{"formula": "Ba₁₁Ir₄O₂₄", "sg": "I4₁/a, #88", "xc": "r2SCAN", "crystal density [g cm⁻³]": 7.02}
{"formula": "Al6NbW2O9", "sg": "P-3", "case": "no spin", "xc": "r2SCAN", "crystal density [g cm⁻³]": 7.03, "E_coh [eV per atom]": 6.48, "total DOS at the Fermi energy [per eV per atom]": 0.143}
{"formula": "Re₂GaC", "sg": "R3m, #160", "xc": "PBEsol", "softest optical mode frequency at q = 0 (negative if unstable) [cm⁻¹]": -40.19}
{"formula": "ZrIr₄Si₂", "sg": "Pnma, #62", "xc": "r2SCAN", "principal component of the electric field gradient at the zirconium site [×10²¹ V/m²]": 5.08, "zirconium electric field gradient (EFG) asymmetry parameter": 0.69, "Zr quadrupolar coupling constant CQ (absolute value) [MHz]": 21.6, "highest-frequency Zr NQR line [MHz]": 6.02}
{"formula": "VMnPtGa", "sg": "F4̄3m, #216", "xc": "r2SCAN", "V 3d orbital occupancy per atom": 4.0, "vanadium 3d band centre (filled states only, Fermi level at zero) [eV]": -1.51, "Mn 3d orbital occupancy per atom": 5.6, "manganese 3d band centre (filled states only, Fermi level at zero) [eV]": -2.64, "Pt 5d orbital occupancy per atom": 9.0, "platinum 5d band centre (filled states only, Fermi level at zero) [eV]": -4.02}
{"formula": "BaYLiS₃", "sg": "P2₁/m, #11", "xc": "HSE06", "mean first-shell distance at the S site [Å]": 2.574}
{"formula": "Sr₂RhAg", "sg": "P2₁/m, #11", "xc": "r2SCAN", "reflectance trough wavelength [nm]": 470, "reflectance at the dip minimum [%]": 47}
{"formula": "ScPd4Al3", "sg": "R-3m", "xc": "r2SCAN", "lightness in the CIE L*a*b* color space": 76, "a* value": -1, "b* coordinate in CIELAB colour space": 5, "C* value in CIELAB color space": 5}
{"formula": "zinc-blende magnesium selenide", "sg": "F4̄3m, #216", "xc": "HSE06+D3", "theoretical band gap Eg [eV]": 3.82, "expt.": "band gap 4.0 eV (zincblende)"}
{"formula": "LaRh₂(111) on top of MgAl₂Se₄(0001)", "xc": "r²SCAN+rVV10", "shortest distance across the interface [Å]": 2.45, "interface dipole potential step ΔV [eV]": -0.28}
{"formula": "CaMoO₃", "sg": "C2/c, #15", "xc": "r²SCAN+U", "C46 [GPa]": 26.6}
{"formula": "RhTeI", "sg": "C2/m, #12", "xc": "r²SCAN+rVV10", "I 5p orbital occupancy per atom": 5.2, "centre of gravity of the occupied I 5p states with respect to the top of the valence band [eV]": -3.34}
{"formula": "Ca₃Pt₂As₄", "sg": "C2/m, #12", "xc": "r2SCAN", "C44 [GPa]": 32.5, "C55 [GPa]": 57.0, "C66 [GPa]": 26.2, "C15 [GPa]": -20.2, "C25 [GPa]": -29.7, "C35 [GPa]": -26.5}
{"formula": "Sc5Ru4In", "sg": "P4/mmm", "xc": "PBEsol+DMFT", "maximum dynamically screened moment of a d shell in the paramagnetic state [Bohr magnetons]": 0.089, "instantaneous d-shell moment (maximum over sites) [Bohr magnetons]": 1.436, "mass enhancement m*/m": 1.067}
{"formula": "K₂LiSb", "sg": "Cmcm, #63", "case": "neutral Sb vacancy, supercell size: 32 atoms", "xc": "HSE06", "remark": "doubtful: the moment doesn't fit the electron count, so bands are partly filled on this k-mesh", "theoretical maximum gap around the Fermi energy [eV]": 0.484, "theoretical energy gap between occupied and unoccupied states [eV]": 0.000, "M_tot per cell [Bohr magnetons]": 0.753, "maximum spin magnetic moment on a single atom [Bohr magnetons]": 0.026}
{"formula": "C₁₆H₁₃N₃S₂", "sg": "P2₁, #4", "xc": "r²SCAN+rVV10", "C 2p orbital occupancy per atom": 2.8, "centre of gravity of the occupied C 2p states with respect to the top of the valence band [eV]": -4.91, "H 1s orbital occupancy per atom": 0.7, "centre of gravity of the occupied H 1s states with respect to the top of the valence band [eV]": -5.76, "N 2p orbital occupancy per atom": 3.6, "centre of gravity of the occupied N 2p states with respect to the top of the valence band [eV]": -3.87}
{"formula": "Ni₂Se₃", "sg": "P3̄1c, #163", "xc": "r²SCAN + spin-orbit coupling", "magnetocrystalline anisotropy constant [MJ/m³]": 0.30, "E_MAE [meV per magnetic atom]": 0.083}
{"formula": "Mg2GaSi", "sg": "Amm2", "case": "-0.75% uniaxial strain along [100]", "xc": "PBEsol", "softest optical mode frequency at q = 0 (negative if unstable) [cm⁻¹]": 122.2}
{"formula": "Sc₂Pd₄ZnIn", "sg": "R3̄m, #166", "case": "(112̄0) biaxial strain, ε∥ = +1.5%, ε⊥ = 0", "xc": "r2SCAN", "theoretical band gap Eg [eV]": 0.00}
{"formula": "(010)-oriented CuVO₃ surface", "sg": "Cm, #8", "case": "7.8 Å thick film", "xc": "r2SCAN", "maximum spin magnetic moment on a single atom [Bohr magnetons]": 0.785}
{"formula": "Ti₃Ta₂Al₃", "sg": "Immm, #71", "xc": "r2SCAN", "mean Bader effective charge QB of Ti [e]": 0.84, "mean Bader effective charge QB of Ta [e]": -0.43, "mean Bader effective charge QB of Al [e]": -0.55}
{"formula": "zinc-blende cobalt mononitride", "xc": "r2SCAN", "C11 [GPa]": 245, "C12 [GPa]": 174, "C44 [GPa]": 73.6}
{"formula": "stillwellite-type BaBAsO₅", "xc": "r2SCAN", "remark": "signs depend on the cell's orientation", "r41 (electronic contribution) [pm/V]": 0.00, "r11 (electronic contribution) [pm/V]": -0.03}
{"formula": "NaCdAlF₆", "sg": "Pnma, #62", "xc": "r2SCAN", "mean Bader effective charge QB of Na [e]": 0.92, "mean Bader effective charge QB of Cd [e]": 1.53, "mean Bader effective charge QB of Al [e]": 2.64, "mean Bader effective charge QB of F [e]": -0.85}
{"formula": "SrCuTeO₆", "sg": "P312, #149", "xc": "r2SCAN", "cell length a [Å]": 5.091, "unit-cell parameter c [Å]": 5.426}
{"formula": "IrAg5", "sg": "Cmmm", "xc": "PBEsol", "Debye temperature from elastic constants [K]": 235.9}
{"formula": "(0001)-oriented SrAg₄Sb₂ surface", "sg": "R3̄m, #166", "case": "top layer Ag, then Ag and Sb", "xc": "r2SCAN", "azimuthally averaged tensile surface stress [N/m]": -0.7}
{"formula": "1T-HfSe2", "sg": "P-3m1", "case": "+3.6% shear strain between [1-100] and [11-20]", "xc": "r²SCAN+D3(BJ)", "softest optical mode frequency at q = 0 (negative if unstable) [cm⁻¹]": 102.0, "average lattice thermal conductivity at 300 K [W/m-K]": 8.607, "κL (⊥ c, 300 K) [W/m-K]": 11.82, "phonon thermal conductivity along the c-axis at 300 K [W/m-K]": 2.187, "directionally averaged lattice thermal conductivity at 300 K without isotope scattering [W/m-K]": 8.700}
{"formula": "KTl2MnCl6", "sg": "P-1", "xc": "r²SCAN+U+rVV10", "300 K effective density of valence-band states NV [cm^-3]": 1.2e+20, "energy offset ΔE to the next same-spin valence band [eV]": 0.06, "energy separation between the spin-up and spin-down valence-band maxima [eV]": 0.09}
{"formula": "La₂Au₆Tl", "sg": "P3̄m1, #164", "xc": "PBEsol", "volume [Å³ per atom]": 22.2}
{"formula": "Pb₂IrBiO₆", "sg": "R3̄, #148", "xc": "SevenNet-l3i5 (machine-learned potential)", "G_VRH [GPa]": 31.52, "Young's modulus (Voigt–Reuss–Hill average) [GPa]": 86.62, "νH": 0.374, "longitudinal sound speed in the polycrystalline material [km/s]": 3.928, "transverse sound velocity vt of the polycrystalline aggregate [km/s]": 1.762, "Debye temperature from elastic constants [K]": 240.4}
{"formula": "BaLaNi₂Sb₂", "sg": "P3̄m1, #164", "xc": "r²SCAN+rVV10", "principal component of the electric field gradient at the barium site [×10²¹ V/m²]": -7.90, "barium electric field gradient (EFG) asymmetry parameter": 0.00, "Ba quadrupolar coupling constant CQ (absolute value) [MHz]": 45.1, "highest-frequency Ba NQR line [MHz]": 22.6, "principal component of the electric field gradient at the lanthanum site [×10²¹ V/m²]": -2.94, "lanthanum electric field gradient (EFG) asymmetry parameter": 0.00}